Simulation summary

r2SCAN predicts that Ag1 Pt4 Tm1 [F$\bar{4}$3m, #216] (remark: 4f moments left out) has a magnetic moment per atom of 0.00 μB/atom.
PET-OMAD-S (machine-learned potential) gives RbYS2 [R-3m] an isotropic shear modulus μ (Hill approximation) of 27.22 GPa, an E$_{Hill}$ of 67.79 GPa, an elastic stiffness c11 of 86.39 GPa, an elastic stiffness c12 of 23.78 GPa, an elastic stiffness c13 of 25.30 GPa and an elastic stiffness c33 of 78.00 GPa.
r2SCAN gives YMnO3 [P21/m] an E$_{form}$ of -2.98 eV/atom.
r2SCAN gives Cu6 S8 Sn1 W1 [P$\bar{4}$m2, #115] a volumetric mass density of 5.21 g/cc, an energy relative to the most stable decomposition products of 51 meV per atom and a cohesive energy per atom of 4.08 eV/atom. When Cu6 S8 Sn1 W1 (kiddcreekite, cubic, F-43m) is measured, the density is 4.934 g/cm³ (calculated from X-ray cell).
PET-OMAD-S (machine-learned potential) predicts that Al2 Ta1 Zr1 [P4/mmm, #123] has an E$_{form}$ of -0.33 eV/atom.
r2SCAN gives Ta-doped WS$_{2}$ (10^20.35 cm⁻³) grown at 1100 °C with an anion share of 0 a log10 of the hole concentration in cm⁻³ of 20.35 and a chemical-potential supersaturation of -0.336 eV.
PBEsol predicts that CsCl-type CsBr [Pm-3m] (at 2 GPa) has a hole effective mass (harmonic mean over directions) of 0.875 m_0, an isotropic shear modulus μ (Hill approximation) of 14.11 GPa, an E$_{Hill}$ of 35.83 GPa, an elastic stiffness c11 of 42.13 GPa and an elastic stiffness c12 of 17.80 GPa. When CsBr (CsCl type, Pm-3m) at ambient pressure is measured, the C11 is 30.7 GPa (single crystal, 298 K). When CsBr (Pm-3m) at ambient pressure is measured, the Young's modulus is 22.2 GPa (polycrystal, 300 K, Hill average computed from single-crystal elastic constants) and the C12 is 8.4 GPa (single crystal, 293 K, ultrasonic). When CsBr (cubic, Pm-3m) at ambient pressure is measured, the shear modulus is 8.8 GPa (polycrystal, 293 K).
r2SCAN+rVV10 predicts that Co1 Se8 Sn3 [P$\bar{3}$m1, #164] has a magnetic moment per atom of 0.00 μB/atom.